Crystal; Symmetry; System; Functional; Remark; Result
Ca4PtAu2; R-3m; -; r2SCAN meta-GGA; -; "avg. Bader vol. (Ca) 15.2 Å³; avg. Bader vol. (Pt) 33.2 Å³; avg. Bader vol. (Au) 43.3 Å³"
Ti2NbO; Cmmm, #65; spin-orbit: if heavy; r²SCAN with the coupling to phonons; -; Sommerfeld constant from r2SCAN with any spin-orbit coupling correction included 5.11 mJ/(mol K²)
Nb4N5 on O-terminated diamond(001); -; -; r2SCAN meta-GGA; -; interfacial energy per unit area (γ_int) -3.43 J/m²
Ti2HfVGe2; P-4m2, #115; -; HSE06 hybrid DFT; -; lowest ω_opt(Γ) (< 0 if imaginary) 105.5 1/cm
Ti2Ta4Nb5; P-1; -; r2SCAN meta-GGA; -; "wavelength of the reflectance dip 540 nm; reflectance at the local minimum of the reflection spectrum 47 %"
BaFeN2; C2/c, #15; -; r2SCAN meta-GGA; -; N(E_F) 0.24 per eV per atom
CuAuBi; P-3m1, #164; -; r²SCAN+rVV10; -; "d_NN(Cu–Cu) 2.38 angstrom; Cu–Au nearest-neighbor distance 2.68 angstrom; Au–Bi nearest-neighbor distance 2.84 angstrom"
PdCuZnAl; P4mm, #99; -; r2SCAN meta-GGA; -; "average Bader charge of Pd -1.30 e; average Bader charge of Cu -0.72 e; average Bader charge of Zn 0.27 e; average Bader charge of Al 1.75 e"
monolayer ZrS2 stacked on monolayer Mo0.25W0.75Te2; -; -; r²SCAN+rVV10 with HSE06 band edges; unreliable, as it has next to no gap; conduction band offset of the top layer with respect to the bottom layer -1.17 eV
Ca3Zr2SnN6; C2/m, #12; -; r2SCAN meta-GGA; -; "single-crystal elastic constant C44 105 GPa; single-crystal elastic constant C55 105 GPa; single-crystal elastic constant C66 116 GPa; single-crystal elastic constant C15 6.0 GPa; single-crystal elastic constant C25 -6.4 GPa; single-crystal elastic constant C35 0.4 GPa"
La4GeAs2Te; P2/m, #10; -; r²SCAN+rVV10; -; "absorption cross section per unit volume of a small sphere in water from 400 to 700 nm 13 μm²/μm³; absorption cross section per unit volume of a small sphere in water from 700 to 1350 nm 7.3 μm²/μm³"
Mg3Ga2Sn; P4/mmm, #123; -; r2SCAN meta-GGA; -; cell volume per atom 20.2 Å³ per atom
Ti2VWC4; I-4m2, #119; (001) facet; r2SCAN meta-GGA; -; specific surface energy 1.47 J/m²
Zr5TaN6; C2/m, #12; -; r2SCAN meta-GGA; -; "per-atom electron population of the occupied Zr(4d) states 2.5; occupied Zr 4d band center relative to the Fermi level -4.40 eV; per-atom electron population of the occupied Ta(5d) states 3.3; occupied Ta 5d band center relative to the Fermi level -4.32 eV; per-atom electron population of the occupied N(2p) states 4.1; occupied N 2p band center relative to the Fermi level -5.63 eV"
C9H5ClN2OS; P-1, #2; -; r²SCAN+rVV10; -; calculated E_g (direct) 3.54 eV
SrF2(110) on a CuInS2(101) substrate, coincidence cell 2; -; -; r²SCAN+rVV10; -; "work of separation per unit area 0.470 J/m²; shortest film–substrate distance 2.08 angstrom; interface dipole (ID) -1.20 eV"